Calculated properties

Task: estimate the r²SCAN result for K3NaTh2O6 (C2/c).
Answer: calculated electronic band gap 4.37 eV

Task: estimate the PET-OMAD-S (machine-learned potential) result for Ba2SiGeTe6 (P1).
Answer: formation energy -0.69 eV/atom

Task: estimate the r²SCAN result for Rb2KVH6 (Fm-3m).
Answer: magnetic moment 0.20 Bohr magnetons per atom

Q: What does r²SCAN+U give for a (0001) slab of GaMoF6 (R-3) (top layer a half-occupied layer of Ga, then 3 F)?
A: The site-projected magnetic moment of the outermost Mo atoms is 0.99 Bohr magnetons.

Task: estimate the r²SCAN+rVV10 with HSE06 band edges result for Te on Br's site in KInBr3 (P-3) (site 6g at 0.09 0.39 0.12, in the growth that favours it most).
Answer: defect formation energy at the valence band maximum (q = +1) -0.18 eV, defect formation energy at the valence band maximum (q = 0) 1.06 eV and defect formation energy at the valence band maximum (q = -1) 3.06 eV

Q: What does r²SCAN with HSE06 band edges give for the TiAl/In2AsP(110) contact (remark: this method failed a lab check: a barrier's change between two contacts on one III–V crystal; this method failed a lab check: a barrier's change between two nitrides or other such compounds on Si or Ge)?
A: The electron injection barrier is -0.107 eV and the hole injection barrier is 0.858 eV.

Task: estimate the r²SCAN shifted to the HSE06 gap result for NaBaPtH3 (P63/mmc).
Answer: ordinary index no at 589 nm (E ⊥ c) 2.68 and index of refraction for c-polarized light (589 nm) 2.78

Q: What does r²SCAN+U give for Ca2RhPuO6 (P21/c)?
A: The saturation magnetization is 0.28 T.

Q: What does LDA give for YGa4AlN6 (P3m1)?
A: The formation energy is -1.03 eV/atom.

Q: What does r²SCAN give for NiPd2Au (P4/mmm)?
A: The calculated electronic band gap is 0.00 eV.

Q: What does r²SCAN+rVV10 shifted to the HSE06 gap give for C4H12BrN (P4/nmm)?
A: The absorption threshold for vertical transitions at α = 1 μm⁻¹ is 6.20 eV, the calculated absorption onset energy minus bandgap is 0.07 eV, the absorption threshold for vertical transitions at α = 10 μm⁻¹ is 6.32 eV, the optical absorption coefficient for vertical transitions at a wavelength of 589 nm is 0.00 per μm and the limiting efficiency of a 0.5-micrometre-thick solar cell based on the direct absorption spectrum is 0.0 %.

Task: estimate the PBE0 result for the F(O)-Sr(Hf) associate in ferroelectric orthorhombic hafnium oxide (remark: the host may rearrange around F_O–Sr_Hf(+2); the host may rearrange around F_O–Sr_Hf(+1)).
Answer: (+/2+) CTL above the VBM 0.91 eV

Q: What does HSE give for Na3Ca2TcO6 (C2/m)?
A: The calculated electronic band gap is 1.75 eV.

Q: What does HSE give for Ti5NbC3 (P31m)?
A: The density of states within about 0.2 eV of the Fermi energy is 0.537 states/eV per atom.

Q: What does HSE06 with spin–orbit coupling give for the junction between CdTe and Hg0.625Cd0.375Se0.0625Te0.9375 on CdTe(001)?
A: The ΔEc (Hg0.625Cd0.375Se0.0625Te0.9375 relative to CdTe) is -0.798 eV, the ΔEv (CdTe relative to Hg0.625Cd0.375Se0.0625Te0.9375) is -0.295 eV, the calculated bandgap of CdTe is 1.266 eV and the calculated bandgap of Hg0.625Cd0.375Se0.0625Te0.9375 is 0.173 eV.

Task: estimate the r²SCAN result for NbZnGa (P4/nmm).
Answer: maximum ρλ over the transport axes 39.3 ×10⁻¹⁶ Ω m²

Q: What does r²SCAN give for BaCoGe3 (I4mm)?
A: The calculated density is 6.82 g/cm^3.

Q: What does r²SCAN shifted to the HSE06 gap give for Na3LiZr2Se6 (C2/m)?
A: The refractive index at 589 nm normal to the ab plane is 2.76, the nb(589 nm) is 3.20 and the refractive index na at 589 nm is 3.23.

Q: What does optB86b-vdW give for TaMnIrNi (Pmmm) (remark: doubtful: it includes the strain energy of another functional's geometry)?
A: The formation energy is -0.37 eV/atom.

Task: estimate the r²SCAN result for Pd2InGe (P21/m).
Answer: ε″ (interband, 0.5 eV) 75, ε″ (interband, 0.75 eV) 38, ε″ (interband, 1 eV) 29, ε″ (interband, 1.25 eV) 22, ε″ (interband, 1.5 eV) 14 and ε″ (interband, 2 eV) 11

Task: estimate the r²SCAN+rVV10 result for P-6m2 NbN(10-10) on F-43m SiC(110) (remark: this method failed a lab check: work of separation).
Answer: work of interfacial separation 3.22 J m-2

Q: What does r²SCAN give for ZrPd6Cu5 (Cmmm)?
A: The maximum ρλ over the transport axes is 18.8 ×10⁻¹⁶ Ω m².

Task: estimate the optB86b-vdW result for Al2P (P-3m1).
Answer: density of states within about 0.2 eV of the Fermi energy 0.401 states/eV per atom

Q: What does HSE give for RbAuBr3 (C2/m)?
A: The calculated Eg^dir is 0.86 eV, the calculated energy gap including spin-orbit interaction is 0.75 eV and the calculated smallest direct gap including spin–orbit coupling (SOC) is 0.85 eV.